- Y3MgIr2 (P4/mmm): r2SCAN unit cell volume 135.2 Å³, number of formula units Z 1, volume per atom 22.54 Å³
- KTl2BiBr6 (R3): r²SCAN+rVV10 unit cell volume (hexagonal axes) 1115 Å³, number of formula units Z 3
- cubic SrTiO3 (Pm-3m): WC cell volume 59.29 Å³, number of atoms in the cell 5
- CdO (Pm-3n): r2SCAN volume of the conventional unit cell (12 atoms) 240.1 Å³, volume per atom 20.01 Å³
- Ag3SbTe4 (I-42m): r²SCAN+rVV10 unit cell volume 520.6 Å³, number of atoms in the cell 16
- Pt (platinum) (R-3m): optB86b-vdW volume of the conventional unit cell (hexagonal axes, 9 atoms) 139.0 Å³
- W2CuPt (P4/mmm): PET-MAD-S 1.6 (machine-learned potential) unit cell volume 58.44 Å³, number of formula units Z 1, volume per atom 14.61 Å³
- SnZn5S3TeSe2 (Cm): PET-OMat-S (machine-learned potential) unit-cell volume (24 atoms) 588.3 Å³
- Cu2ZnGeS2Se2 (C2): MACE-MPA-0 (machine-learned potential) unit cell volume (16 atoms) 332.7 Å³
- C4H6O3N2 (P212121): r²SCAN+D4 unit cell volume 541.2 Å³, number of formula units Z 4
- TaNi3 (Fmmm): MACE-MPA-0 (machine-learned potential) conventional cell volume 199.5 Å³, number of formula units Z 4
- Pb5SSe4 (C2/m): HSE12s unit cell volume 574.0 Å³, number of formula units Z 2
- PbTiO2S (P4/mmm): LDA cell volume 73.52 Å³, number of formula units Z 1
- Mo3RhPt2 (P3m1): r2SCAN unit cell volume 91.87 Å³, number of atoms in the cell 6
- Ag3Co2F7 (P1): r²SCAN+U conventional cell volume (Z = 1) 155.8 Å³
- tetragonal RbCrF3 perovskite: r2SCAN cell volume V (20 atoms) 305.0 Å³